Simulation summary

Q: What does r2SCAN give for tetragonal Ni3PdGe2 in P4mm?
A: The volume of the unit cell is 77.19 Å³, the number of formula units Z is 1 and the volume per atom is 12.86 Å³.

Q: What does LDA give for rhombohedral Ga3InSb4 in R3m?
A: The volume of the unit cell (hexagonal axes, 24 atoms) is 702.5 Å³.

Q: What does vdW-DF give for Cs2AgSbBr6 double perovskite in Fm-3m?
A: The volume of the unit cell is 1506 Å³ and the number of formula units Z is 4.

Task: estimate the r2SCAN result for monoclinic Zn2Ni2B in C2/m.
Answer: volume of the unit cell 213.6 Å³, number of formula units Z 4 and volume per atom 10.68 Å³